Computed values

CaCo₃(CO₃)₄ in No. 1 by r2SCAN+U → formation energy relative to the convex hull 23 meV per atom, mass per unit volume 3.68 g/cm^3
Ca₅BC₄Cl₃ in No. 63 by DFT-r2SCAN → formation energy relative to the convex hull 22 meV per atom, energy of cohesion 5.08 eV per atom, mass per unit volume 2.42 g/cm^3